At the GGA-PBEsol level, tetragonal AgInMgSr [No. 139] shows a cell volume V (16 atoms) of 393.8 Å³.